Simulation summary

With PBE, we obtain for rock-salt SrSe an average ε∞ of 5.185, a long-wavelength index of refraction (isotropic average) of 2.277 and a birefringence (ne − no) of 0.000. In the lab, it shows an electronic permittivity of 4.9 (rock-salt) and a refractive index of 2.22 (at 589 nm).